Simulation summary

[PBEsol+DMFT] AlNiSb (F-43m): Sommerfeld coefficient γ = 2.109 mJ/(mol K²)